DFT results

Compound, Symmetry, Case, Theory, Result, observed
Hg1 Ni3 S2 Sn1, "R-3m, No. 166", -, r2SCAN, density 8.17 g/cm³; energy above competing phases -12 meV/atom; cohesive energy 3.73 eV/atom; states at Fermi level 0.39 per eV per atom, -
Li2BeH4, I-42d, -, r2SCAN, density 0.74 g/cm³; energy above competing phases 20 meV/atom; cohesive energy 2.67 eV/atom, -
monoclinic NbTe2, "C2/m, No. 12", -, vdW-DF3-opt2, density 7.40 g/cm³; energy above competing phases -51 meV/atom; states at Fermi level 0.40 per eV per atom, density = 7.6 g/cm³
B2 H2 Li5, "P-6m2, No. 187", -, r2SCAN, density 0.92 g/cm³; energy above competing phases 88 meV/atom; cohesive energy 3.00 eV/atom; states at Fermi level 0.16 per eV per atom, -
Ga1 Ni1 Ti1, "P6_3/mmc, No. 194", -, r2SCAN, density 7.19 g/cm³; cohesive energy 4.61 eV/atom; states at Fermi level 0.47 per eV per atom, -
Ce1 I1 K1 O6, "P312, No. 149", no spin, r2SCAN, density 4.22 g/cm³; cohesive energy 4.25 eV/atom, -
BaAgCuS2, I-4m2, -, r2SCAN, density 5.89 g/cm³; energy above competing phases 94 meV/atom; cohesive energy 3.95 eV/atom, -
C1 Cl2 Hf2 In3, "P-3m1, No. 164", -, r²SCAN+rVV10, density 7.34 g/cm³; energy above competing phases 57 meV/atom; cohesive energy 4.98 eV/atom; states at Fermi level 0.27 per eV per atom, -